Calculated properties

Formula; Space group; Functional; Result
La₅Bi₄Te; Immm; r2SCAN+rVV10; "average Bader charge of La 1.55 e; average Bader charge of Bi -1.59 e; average Bader charge of Te -1.38 e"
C19H13N3; P-1; r2SCAN+rVV10; average Bader charge of N -0.51 e
NaZnCrCl6; P-31c; r2SCAN+U; "average Bader charge of Na 0.90 e; average Bader charge of Zn 1.24 e; average Bader charge of Cr 1.68 e; average Bader charge of Cl -0.64 e"
Ca₂PaNpO₈; P2/m; DFT (r2SCAN); "average Bader charge of Ca 1.62 e; average Bader charge of Pa 2.96 e; average Bader charge of Np 2.91 e; average Bader charge of O -1.14 e"
EuMgSi; Pnma; DFT (r2SCAN); "average Bader charge of Eu 1.19 e; average Bader charge of Mg 1.46 e; average Bader charge of Si -2.65 e"
CsWOBr₄; C2; r2SCAN+U+rVV10; "average Bader charge of Cs 0.84 e; average Bader charge of W 2.33 e; average Bader charge of O -1.05 e; average Bader charge of Br -0.53 e"
CaYZnIn; F-43m; DFT (r2SCAN); "average Bader charge of Ca 1.31 e; average Bader charge of Y 1.46 e; average Bader charge of Zn -1.07 e; average Bader charge of In -1.70 e"
Rb₂HfBr₂Cl₄; I4/mmm; r2SCAN+rVV10; "average Bader charge of Rb 0.88 e; average Bader charge of Hf 2.44 e; average Bader charge of Br -0.67 e; average Bader charge of Cl -0.71 e"